First-principles data

Compound & Space group & Theory & Remark & Total magnetic moment per formula unit [μB] \\
\hline
Co5IrSc6 & Cmmm & r²SCAN & other calculations of this phase find no net moment & 1.37 \\
SmAlO3 & Pnma & HSE & 4f moments left out & 0.00 \\
AlCsTeS & Ima2 & HSEsol & - & 0.00 \\
KCs2AsBr6 & Fm-3m & r²SCAN & - & 0.00 \\
Ga2U & P6/mmm & r²SCAN & - & 0.00 \\
Os8NbTa & C2 & r²SCAN & - & 0.00 \\
Co2K3Cl7 & I4/mmm & GGA-PBE & another spin order may be lower & 5.88 \\
A15 PbNb3 & Pm-3n & r²SCAN & - & 0.00 \\
Rb3U3Ge2O13 & P-62c & r2SCAN+U & - & 0.00 \\
Fe4ZrSc2Ge4 & Immm & r²SCAN & - & 0.00 \\
Rb5In4I9 & P4 & r²SCAN & - & 0.00 \\
MnFeSbO6 & P42nm & r2SCAN+rVV10 & - & 0.00 \\
Na2CdOF2 & P4/nmm & r2SCAN+rVV10 & - & 0.00 \\
Na4Cr3NiO8 & P2/m & r²SCAN & another spin order may be lower & 10.00 \\
PbSr2K2O5 & C2/m & r²SCAN & - & 0.00 \\
Hf3Lu4S12 & C2/m & r2SCAN+D4 & - & 0.00 \\